Simulation summary

orthorhombic Sc3Ga2N5 in Immm / GGA-PBE / volume of the conventional unit cell: 216.2 Å³ / number of formula units Z: 2
orthorhombic CoMn2S3 in Immm / r2SCAN+rVV10 / unit cell volume (12 atoms): 194.4 Å³
Nb10C7 in C2/m / MACE-MPA-0 (machine-learned potential) / cell volume: 440.6 Å³ / number of formula units Z: 2
tetragonal CuGa3As2Te2 in P-4m2 / GGA-PBEsol / unit cell volume: 197.6 Å³ / number of atoms in the cell: 8
orthorhombic Rb2KTiBr6 in Pmmn / r2SCAN+U+rVV10 / cell volume (20 atoms): 723.6 Å³
triclinic Bi3Cu4ScW8O32 in P-1 / HSE / cell volume V (Z = 1): 627.4 Å³
rhombohedral bismuth iron oxide / GGA-PBE / unit cell volume (hexagonal axes): 383.9 Å³ / number of formula units Z: 6
tetragonal Ba3Mg2Zn in P4/mmm / HSE / unit cell volume: 237.5 Å³ / number of formula units Z: 1 / volume per atom: 39.58 Å³
CaSc4Ni5 in P4/mmm / SevenNet-0 (machine-learned potential) / unit-cell volume: 167.8 Å³ / number of atoms in the cell: 10
GaAl6SbAs6 in Cm / PET-MAD-S 1.6 (machine-learned potential) / unit-cell volume (Z = 2): 665.8 Å³
hexagonal zinc germanium dinitride in P-6m2 / LDA / conventional cell volume: 49.26 Å³ / number of formula units Z: 1
monoclinic Hf4CN in P2/c / SevenNet-0 (machine-learned potential) / unit-cell volume (12 atoms): 196.9 Å³
monoclinic antimony orthophosphate in P21/m / HSE / unit cell volume: 175.6 Å³ / number of formula units Z: 2
monoclinic OsAlO4 in P21/c / CHGNet 0.3.0 (machine-learned potential) / conventional cell volume (12 atoms): 122.5 Å³
rhombohedral SrCaPt3Zn in R3m / MACE-MPA-0 (machine-learned potential) / unit cell volume (hexagonal axes, 18 atoms): 354.9 Å³
bcc elemental chromium / r²SCAN / unit cell volume: 25.98 Å³ / number of atoms in the cell: 2